Computed values

formula; space group; case; theory; remark; result
Cu2PtAg; P2/c; 4/4 superlattice; r²SCAN; -; volume 14.1 Å³/atom
Sc2MgGeO6; P-3m1; under biaxial strain of -1.6% in the (0001) plane; HSE06; -; calculated smallest direct gap 1.196 eV
Ca6GeSi2; Immm; -; r²SCAN; -; volume 28.3 Å³/atom
LiMnVF6; P42nm; -; HSE06; -; "electronic permittivity 2.29; refractive index 1.51; birefringence 0.023; reflectance below the gap 0.042; electronic polarisability 7.54 Å³ per formula unit"
Nb7S12; C2/m; -; r2SCAN+rVV10; -; "electrons per atom (filled shells, Nb 4d) 4.1; electrons per atom (filled shells, S 3p) 4.4; band centre from the Fermi level (filled shells, S 3p) -3.56 eV"
Fe3NS2; Imm2; double counting: fixed, bands: pbesol, kelvin: 600; PBEsol+DMFT at 600 K with a fixed double counting; -; "magnetic ions' share of the states at the poorer edge of the gap by DMFT, taken as 0 if there is no gap or a wide band sets it 0.00 %; mean lasting moment of the Fe atoms by DMFT 2.51 μB"
hexagonal barium vanadium sulfide; P63/mmc; -; r²SCAN; -; "mean Bader basin volume (Ba) 26.1 Å³; mean Bader basin volume (V) 8.8 Å³; mean Bader basin volume (S) 25.8 Å³"
CoMoP; P-62m; -; PBEsol; -; volume 11.8 Å³/atom
Ta5C4SCl; P3m1; -; PBEsol; -; magnetic moment 0.00 μB/atom
Cu2PtSc; P4/mmm; at 10 GPa; r²SCAN; -; lowest optical phonon at the zone centre (negative if imaginary) 143.4 cm⁻¹
amorphous Al40O60 (at.%); -; point defect Li_Al, mean value for the sites sampled; HSE06; "this method missed its lab check; a learned potential made the glass"; "vertical level above valence band (charge -1 to -2) 3.68 eV; vertical level below conduction band (charge -1 to -2) 1.78 eV"
SrAs2O4; C2; -; r2SCAN+rVV10; -; "mean Bader charge (Sr) 1.67 e; mean Bader charge (As) 1.75 e; mean Bader charge (O) -1.29 e"